Task: estimate the r2SCAN meta-GGA result for MgSi(BO3)2 (R-3).
Answer: formation energy -2.8 eV/atom

Q: What does r2SCAN+rVV10 give for MgS2O6F2 (P-3)?
A: The formation energy is -2.0 eV/atom.

Task: estimate the BEEF-vdW result for AgAlTiTe4 (silver aluminum titanium telluride) (I-4, No. 82).
Answer: formation energy -0.4 eV/atom

Q: What does optPBE-vdW give for CsCd4N2As (P4/mmm)?
A: The formation energy is 0.3 eV/atom.

Q: What does r2SCAN meta-GGA give for Cs2EuF6 (cesium europium fluoride) (P-3m1, No. 164)?
A: The formation energy is -3.1 eV/atom.

Q: What does r2SCAN meta-GGA give for Sr2InRuO6 (strontium indium ruthenium oxide) (Fm-3m, No. 225)?
A: The formation energy is -2.2 eV/atom.

Experiment gives ZnTiO3 (R-3) a formation enthalpy of -2.681 eV/atom (298 K).
Task: estimate the r2SCAN meta-GGA result for ZnTiO3 (Cmc21).
Answer: formation energy -2.6 eV/atom

Task: estimate the r2SCAN+U+rVV10 result for ZrVBr6 (zirconium vanadium bromide) (P-31m, No. 162).
Answer: formation energy -1.4 eV/atom

Task: estimate the r2SCAN meta-GGA result for intermetallic Zr2PtIn (P4/mmm, No. 123).
Answer: formation energy -0.7 eV/atom

Task: estimate the r2SCAN+rVV10 result for K2CdUTe4 (potassium cadmium uranium telluride) (P2/m, No. 10).
Answer: formation energy -1.0 eV/atom

Q: What does r2SCAN meta-GGA give for Hf2NbInC (hafnium niobium indium carbide) (P4/mmm, No. 123)?
A: The formation energy is -0.5 eV/atom.

Q: What does OFR2 give for SbRh3 (Pm-3m, No. 221) (remark: doubtful: it includes the strain energy of another functional's geometry)?
A: The formation energy is -0.2 eV/atom.

Task: estimate the r2SCAN meta-GGA result for intermetallic ZrPtAgIn (F-43m, No. 216).
Answer: formation energy -0.6 eV/atom

Task: estimate the r2SCAN+rVV10 result for intermetallic Rb2NaBi (P6_3/mmc, No. 194).
Answer: formation energy -0.5 eV/atom

Q: What does HSE06 hybrid DFT give for SrMnWO6 (strontium manganese tungsten oxide) (P312, No. 149)?
A: The formation energy is -2.3 eV/atom.

Q: What does revPBE give for Ag2PdO2 (silver palladium oxide) (Immm, No. 71)?
A: The formation energy is -0.1 eV/atom.

Q: What does r2SCAN meta-GGA give for intermetallic Hf2ZrPd (P4/mmm, No. 123)?
A: The formation energy is -0.3 eV/atom.

Task: estimate the r2SCAN+rVV10 result for In5As4P (I4/m, No. 87).
Answer: formation energy -0.2 eV/atom

Q: What does r2SCAN meta-GGA give for intermetallic CsK3Cd2Sn2 (Pm, No. 6)?
A: The formation energy is -0.3 eV/atom.

Task: estimate the r2SCAN meta-GGA result for LiCuPu2S5 (lithium copper plutonium sulfide) (Cmc2_1, No. 36).
Answer: formation energy -1.5 eV/atom

Q: What does optB88-vdW give for Ta4Rh (I4/m)?
A: The formation energy is -0.2 eV/atom.

When Os2Si3 (Pbcn) is measured, the formation enthalpy is -49.5 kcal/mol (298 K).
Q: What does PET-MAD (a learned potential that was trained on r2SCAN), at its own relaxed structure and not DFT's give for osmium sesquisilicide (Os2Si3) (Pbcn, No. 60)?
A: The formation energy is -0.4 eV/atom.

Q: What does MACE-MPA-0 (machine-learned potential) give for Co2PdSe4 (P1) (P1 order)?
A: The formation energy is -0.3 eV/atom.

Task: estimate the r2SCAN+rVV10 result for Ni2Au2Se5 (nickel gold selenide) (P2_1/m, No. 11).
Answer: formation energy -0.2 eV/atom

Task: estimate the OFR2 result for Na2ZnGe2S6 (Cc).
Answer: formation energy -0.8 eV/atom

Task: estimate the r2SCAN meta-GGA result for HfW2N (hafnium tungsten nitride) (P4/nmm, No. 129).
Answer: formation energy -0.9 eV/atom

Task: estimate the DFT (PBEsol) result for gadolinium orthogallate (GdGaO3) (R-3c, No. 167).
Answer: formation energy -2.7 eV/atom

Task: estimate the r2SCAN meta-GGA result for SrBi2S6 (strontium bismuth sulfide) (P-31m, No. 162).
Answer: formation energy -0.4 eV/atom

Q: What does BLYP give for MnFe2Co3 (P4/mmm) (remark: doubtful: it includes the strain energy of another functional's geometry)?
A: The formation energy is -0.1 eV/atom.

Task: estimate the r2SCAN+rVV10 result for Sn3NbTe5 (P1).
Answer: formation energy -0.3 eV/atom

Task: estimate the r2SCAN meta-GGA result for intermetallic Mn2Co3Ir (C2/m, No. 12) (no spin).
Answer: formation energy 0.3 eV/atom

Q: What does r2SCAN meta-GGA give for Li2CsAsI6 (R-3)?
A: The formation energy is -1.1 eV/atom.